Computed values

In4CdP4S (R3m, no. 160) | r2SCAN+rVV10 | energy of formation -0.43 eV/atom
BaSbS2F (P21/c, no. 14) | r2SCAN+D3(BJ) | volume 25.4 Å³/atom
Y4IrTeSe2 (P2/m) | r2SCAN+rVV10 | electrons per atom (filled shells, Te 5p) 4.5 | band centre from the Fermi level (filled shells, Te 5p) -4.24 eV | electrons per atom (filled shells, Se 4p) 4.7 | band centre from the Fermi level (filled shells, Se 4p) -4.41 eV
ordered VW1.5Mo0.5 (C2/m, no. 12) | DFT (r2SCAN) | volume 15.0 Å³/atom